DFT results

orthorhombic Ag5Au3Hf2 (Amm2) / r²SCAN / unit cell volume 363.5 Å³ / number of atoms in the cell 20 / volume per atom 18.17 Å³
orthorhombic HfMo6Ti (Cmmm) / r²SCAN / unit cell volume 257.7 Å³ / number of atoms in the cell 16